Computed values

vdW-DF-cx gives FeB-type lanthanum monosilicide a unit cell volume (8 atoms) of 199.6 Å³. LDA predicts that wurtzite aluminium phosphide in P6<sub>3</sub>mc has a cell volume V (Z = 2) of 80.63 Å³ and a volume per atom of 20.16 Å³.